Computed values

In6P3AsSb2 [P3m1]
functional: PET-OMat-S (machine-learned potential)
frequency of the lowest Γ-point optical mode (negative values denote imaginary frequencies): 23.44 cm^-1

CuGe₂P₃ [#9], for T = 300 K
functional: DFT-r2SCAN
median phonon mean free path for heat conduction: 300 nm
median vg of heat-carrying phonons: 3.1 km/s
median τph (heat carriers): 89 ps

TiRhAs [Pnma], Mn substituting for Ti, 1 in 8
functional: r2SCAN+rVV10
mean density of states in a window of roughly ±0.4 eV centred on EF: 0.489 states/eV per atom
electron spin polarization in an energy window around EF: 9.41 %
net spin magnetisation per cell: 3.5 Bohr magnetons
largest local magnetic moment (spin contribution): 4.034 Bohr magnetons

BaSr₃O₄ [#65]
functional: DFT-r2SCAN
ΔE_hull: 26 meV per atom
cohesive energy per atom: 5.24 eV/atom
D_calc: 5.29 g/cc

HgIrBr₆ [#12], Mössbauer signal from 193Ir nuclei
functional: r2SCAN+rVV10
δIS (Ir, rel. to Ir metal): -1.20 mm/s

LaPd₂O₄ [#88]
functional: DFT-r2SCAN
Js: 0.060 T
electron spin polarisation at εF: -27 %

RbLaMgCl₆ [#163]
functional: r2SCAN+rVV10
ΔE_hull: 83 meV per atom
cohesive energy per atom: 4.11 eV/atom
D_calc: 2.68 g/cc

MgIrSb [F-43m]
functional: DFT (LDA)
mean density of states in a window of roughly ±0.2 eV centred on EF: 0.579 states/eV per atom
mean Fermi velocity ⟨vF⟩: 7.025 10⁵ m/s
GH: 40.39 GPa
Young's modulus (Voigt–Reuss–Hill average): 109.7 GPa
elastic stiffness coefficient c11: 178.9 GPa
elastic stiffness coefficient c12: 102.8 GPa

Y₄SeTe₅ [#12]
functional: MACE-MPA-0 (machine-learned potential)
V/N: 34.5 Å³ per atom

SiOF₂ [#4]
functional: r2SCAN + SOC
energy separation of the spin-split valence bands: 9 meV
spin-splitting energy ΔE (CB): 0.00 meV

tricalcium silicate (Ca₃SiO₅) [#186], for T = 300 K
functional: DFT-r2SCAN
median phonon mean free path for heat conduction: 17 nm
median vg of heat-carrying phonons: 3.7 km/s
median τph (heat carriers): 4.2 ps

Ag₂CuZnF₆ [#14]
functional: DFT-r2SCAN
G-modulus: 22.7 GPa
E-modulus: 62.3 GPa
Poisson's ratio: 0.37
D_calc: 6.12 g/cc
bulk modulus (K): 79.5 GPa
universal anisotropy index (5G_V/GR + KV/KR − 6): 0.30

BaTi2AlO [P4/nmm]
functional: DFT-r2SCAN
G-modulus: 33 GPa
E-modulus: 85 GPa

CaPO₃ [#14], for T = 300 K
functional: DFT-r2SCAN
phonon thermal conductivity in the a direction inside one 100 nm grain: 4.1 W m⁻¹ K⁻¹
b-axis lattice thermal conductivity of a single 100 nm grain: 1.9 W m⁻¹ K⁻¹
lattice thermal conductivity along the c axis within a single 100 nm grain: 3.1 W m⁻¹ K⁻¹

Nb2MoO8 [P1], interstitial Mo
functional: r2SCAN with HSE06 band edges
remark: further charges may be stable
(6+/5+) CTL above the VBM: 1.69 eV
(6+/5+) CTL below the CBM: 1.60 eV
(4+/3+) CTL above the VBM: 2.83 eV

amorphous SiC₀.₈₁₆N₀.₂₂₄ (density 2.613 g/cm³)
functional: r2SCAN+rVV10
remark: a learned potential made the glass; the glass is under strong stress
specific heat capacity in the harmonic approximation at 100 K: 0.171 J g⁻¹ K⁻¹
specific heat capacity in the harmonic approximation at 150 K: 0.347 J g⁻¹ K⁻¹
specific heat capacity in the harmonic approximation at 200 K: 0.513 J g⁻¹ K⁻¹
specific heat capacity in the harmonic approximation at 250 K: 0.652 J g⁻¹ K⁻¹
specific heat capacity in the harmonic approximation at 300 K: 0.763 J g⁻¹ K⁻¹
specific heat capacity in the harmonic approximation at 400 K: 0.918 J g⁻¹ K⁻¹